Computed values

Crystal, Symmetry, Functional, Result
orthorhombic TiTaGeSi3, "C222, orthorhombic", r2SCAN+rVV10, unit-cell volume 350.2 Å³; number of formula units Z 4
cubic rubidium potassium mercury telluride (RbKHgTe), "F-43m, cubic", PET-OMat-S (machine-learned potential), volume of the conventional unit cell (16 atoms) 632.4 Å³